Calculations on Sc3Na2RbTe6 in Cm with PET-OMAD-S (machine-learned potential) (remark: without LO-TO splitting) yield a highest-frequency Γ mode without LO–TO splitting of 244 cm⁻¹.
With r²SCAN, we obtain for NiY4Se3 in Cmmm a D(EF) of 0.50 per eV per atom.
Calculations on Ga2Mn in P6/mmm with PBEsol+SOC yield a net spin moment of 0.00 Bohr magnetons per atom.
Calculations on a random substitutional alloy of ZnVAlO4 in I4_1/amd with HSE06 yield a calculated band gap Eg of 2.90 eV.
With r2SCAN+U, we obtain for WYBa2O6 in C2/m a density-of-states mass of conduction electrons of 1.9 m0, an effective density of states for electrons at T = 300 K of 6.3e+19 cm⁻³, an energy separation to the next conduction band of the same spin of 0.11 eV, a valence-band hole effective mass of 4.2 m0, a hole density-of-states effective mass of 7.1 m0 and a valence-band effective DOS at 300 K of 4.7e+20 cm⁻³.
Calculations on ordered Zn0.25Cd0.75Te in Pmm2 with GGA-PBEsol yield a bulk elastic modulus of 43 GPa.
Calculations on AgMgAlF6 in P-31c with r²SCAN yield a dNN(Al–F) of 1.81 Å, a dNN(Mg–F) of 1.99 Å and a dNN(Ag–F) of 2.47 Å.
Calculations on C4H14Ga2N2Se5 in C2/c with r2SCAN+rVV10 yield a calculated smallest direct gap of 2.00 eV.
With r2SCAN+rVV10, we obtain for C10H14CrN2NaO8 in C2/c a spin splitting between the valence band edges of 0.92 eV and an energy of the other spin channel's band edge above the conduction band minimum of 0.07 eV.
With r2SCAN+rVV10 shifted to the HSE06 gap, we obtain for C6H3OP in Pnma a long-wavelength index of refraction of 1.75, a clamped-ion dielectric permittivity ε(∞) of 3.05, a refractive index at 589 nm of 1.79, an optical birefringence (λ → ∞) of 0.117, a birefringence at 589 nm of 0.134 and an Abbe number Vd of 25.
With GGA-PBEsol, we obtain for the Mg_Ag defect in AgGeTaO5 in C2/c (substituted fraction x = 1/4) a substitution energy E_sub of -3.15 eV.
With r²SCAN, we obtain for Li2CdSn in Fm-3m an elastic stiffness constant C11 of 44.0 GPa, an elastic stiffness constant C12 of 38.0 GPa and an elastic stiffness constant C44 of 43.5 GPa.
With HSE06, we obtain for ordered ZnSe0.5S0.5 in P3m1 a calculated smallest direct gap of 2.71 eV and a calculated E_gap with SO coupling of 2.59 eV.
Calculations on TlOsO4 in I41/a with HSE06 yield a calculated smallest direct gap of 1.11 eV.
With N12, we obtain for the neutral V_Cs defect in NiCs2Cl5 in I4mm (calculated in a cell of 32 atoms) a net spin magnetization integrated over the cell of 3 μ_B and a highest spin moment of any atom of 0.537 μ_B.
Calculations on CuLa2P2O in C2/m (at a temperature of 600 K) with r²SCAN yield a median MFP of heat-carrying phonons of 18 nm, a thermal-conductivity-weighted median phonon group velocity of 2.6 km s⁻¹ and a median lifetime of heat-carrying phonons of 6.3 ps.